Within DFT (r2SCAN), NaAlS2 [R3m] is found to have a volume of the conventional unit cell (hexagonal axes) of 215.8 Å³, a number of formula units Z of 3 and a volume per atom of 17.98 Å³. La3CSb [Pm-3m] was studied in PET-MAD-S 1.6 (machine-learned potential), where its unit cell volume equals 137.9 Å³ and its number of formula units Z equals 1. FeCoN [Pmn2_1] was studied in PET-OMat-S (machine-learned potential), where its volume of the conventional unit cell (Z = 2) equals 54.85 Å³ and its volume per atom equals 9.141 Å³. Within DFT (r2SCAN), Au3Ge [Pmmn] is found to have a cell volume (8 atoms) of 148.6 Å³.